Simulation summary

r2SCAN+rVV10 gives CoTeCl [C2/m] a Co-site bond length averaged over the 6 nearest neighbours of 2.437 Å.